DFT results

B1 C1 Fe1 Tm1 (P4₁, No. 76) by DFT (PBE) => unit cell volume 199.4 Å³, number of formula units Z 4